Calculated properties

r2SCAN predicts that La2Ag4Zn3In (P-4m2, #115) has a plasma frequency of 4.75 eV, a rms Fermi velocity of 5.18 ×10⁵ m/s, a resistivity times mean free path of 12.1 ×10⁻¹⁶ Ω m², a lowest plasma frequency of 4.10 eV, a highest plasma frequency of 5.04 eV and a resistivity times mean free path along best axis of 10.5 ×10⁻¹⁶ Ω m².
r2SCAN gives ScMgRh (Pnma, #62) a plasma frequency of 3.87 eV, a rms Fermi velocity of 4.27 ×10⁵ m/s, a resistivity times mean free path of 15.3 ×10⁻¹⁶ Ω m², a lowest plasma frequency of 3.69 eV, a highest plasma frequency of 4.19 eV and a resistivity times mean free path along best axis of 12.4 ×10⁻¹⁶ Ω m².
r2SCAN gives Mn2VTe4 (C2/m, #12) a plasma frequency of 2.12 eV, a rms Fermi velocity of 3.38 ×10⁵ m/s, a resistivity times mean free path of 40.3 ×10⁻¹⁶ Ω m², a lowest plasma frequency of 1.72 eV, a highest plasma frequency of 2.34 eV and a resistivity times mean free path along best axis of 33.0 ×10⁻¹⁶ Ω m².
r2SCAN predicts that FeRh6Ga (C2/m, #12) has a plasma frequency of 2.42 eV, a rms Fermi velocity of 2.07 ×10⁵ m/s, a resistivity times mean free path of 19.9 ×10⁻¹⁶ Ω m², a lowest plasma frequency of 2.20 eV, a highest plasma frequency of 2.59 eV and a resistivity times mean free path along best axis of 17.4 ×10⁻¹⁶ Ω m².
r2SCAN gives La2NiPd (Amm2, #38) a plasma frequency of 4.58 eV, a rms Fermi velocity of 5.14 ×10⁵ m/s, a resistivity times mean free path of 12.4 ×10⁻¹⁶ Ω m², a lowest plasma frequency of 3.78 eV, a highest plasma frequency of 5.17 eV and a resistivity times mean free path along best axis of 9.60 ×10⁻¹⁶ Ω m².
r2SCAN predicts that SrIrPtAl2 (P4/nmm) has a plasma frequency of 4.46 eV, a rms Fermi velocity of 6.30 ×10⁵ m/s, a resistivity times mean free path of 16.0 ×10⁻¹⁶ Ω m², a lowest plasma frequency of 3.12 eV, a highest plasma frequency of 5.00 eV and a resistivity times mean free path along best axis of 12.7 ×10⁻¹⁶ Ω m².
r2SCAN gives Ti4CuO2 (Cmcm, #63) a plasma frequency of 2.96 eV, a rms Fermi velocity of 2.69 ×10⁵ m/s, a resistivity times mean free path of 16.0 ×10⁻¹⁶ Ω m², a lowest plasma frequency of 2.62 eV, a highest plasma frequency of 3.39 eV and a resistivity times mean free path along best axis of 12.6 ×10⁻¹⁶ Ω m².
r2SCAN predicts that Pd4Cu5Ag (P4/mmm, #123) has a plasma frequency of 5.87 eV, a rms Fermi velocity of 8.61 ×10⁵ m/s, a resistivity times mean free path of 12.7 ×10⁻¹⁶ Ω m², a lowest plasma frequency of 5.74 eV, a highest plasma frequency of 5.94 eV and a resistivity times mean free path along best axis of 12.2 ×10⁻¹⁶ Ω m².